DFT results

| compound | symmetry | system | method | remark | result |
|---|---|---|---|---|---|
| Ba<sub>2</sub>HOAt | C2/m | at 300 K | r2SCAN+rVV10 | - | median free path (heat carriers) 9.5 nm; median speed (heat carriers) 1.4 km/s; median lifetime (heat carriers) 8.7 ps |
| Hf<sub>2</sub>TaZn | P4/mmm | - | r2SCAN meta-GGA | - | resistivity times mean free path along worst axis 27.9 ×10⁻¹⁶ Ω m² |
| Ni (110) contact to 1L-arsenene | - | - | r2SCAN+rVV10 | the sheet didn't stay whole | unrelaxed work of separation 4.918 J/m²; spacing 1.296 Å; work function of the contact 4.377 eV; change of vacuum level on adding the sheet 0.527 eV |
| Co<sub>2</sub>Ni<sub>5</sub>Rh<sub>4</sub> | C2/m | - | r2SCAN meta-GGA | - | nearest neighbours (Co–Ni) 2.48 Å; nearest neighbours (Co–Rh) 2.50 Å; nearest neighbours (Ni–Rh) 2.55 Å |
| SnTe<sub>3</sub>O<sub>8</sub> | Ia-3 | Sb dopant on a Te site, in the growth that favours it most | r2SCAN with HSE06 band edges | - | formation energy with Fermi level in mid gap 0.85 eV |
| RaSrCdSb<sub>2</sub> | Cmc2<sub>1</sub> | - | GGA-PBEsol | - | lowest optical phonon at the zone centre (negative if imaginary) 42.38 cm⁻¹ |
| RaVSeS<sub>2</sub> | Amm2 | - | r2SCAN+rVV10 | - | resistivity times mean free path along worst axis 208 ×10⁻¹⁶ Ω m²; spin polarisation of current 95 % |
| MgHgTe<sub>2</sub> | I-42d | temperature: 300 | Boltzmann equation in r2SCAN+rVV10 | - | mean lattice thermal conductivity in r2SCAN with dispersion forces at 300 K 0.715 W/(m K); lattice thermal conductivity in its worst direction at 300 K by the Boltzmann equation in r2SCAN 0.71 W/(m K); ratio of the best direction's lattice thermal conductivity to the worst's at 300 K by the Boltzmann equation in r2SCAN 1.03; mean width of the phonons, as a share of their frequency, at 300 K by the Boltzmann equation in r2SCAN 4.95 %; share of the lattice thermal conductivity that is tunnelling between modes at 300 K by the Boltzmann equation in r2SCAN 12.04 % |